Calculated properties

formula & symmetry & theory & volume of the unit cell [Å³] & number of atoms in the cell & volume per atom [Å³] \\
\hline
tetragonal LaIrGa$_5$ & P4/mmm, #123 & PET-OMat-S (machine-learned potential) & 139.6 & 7 & 19.95 \\